SrTiGeO5 (P2_1/c) | r²SCAN | entropy of lattice vibrations at 50 K: 9.6 J/(mol K) | entropy of lattice vibrations at 100 K: 36.8 J/(mol K) | entropy of lattice vibrations at 200 K: 99.2 J/(mol K) | entropy of lattice vibrations at 298 K: 152.8 J/(mol K) | entropy of lattice vibrations at 600 K: 271.2 J/(mol K) | entropy of lattice vibrations at 1000 K: 368.0 J/(mol K)
TcBr3 (Pmmn) | r2SCAN+rVV10 | entropy of lattice vibrations at 50 K: 27.2 J/(mol K) | entropy of lattice vibrations at 100 K: 64.8 J/(mol K) | entropy of lattice vibrations at 200 K: 120.8 J/(mol K) | entropy of lattice vibrations at 298 K: 158.0 J/(mol K) | entropy of lattice vibrations at 600 K: 226.0 J/(mol K) | entropy of lattice vibrations at 1000 K: 276.4 J/(mol K)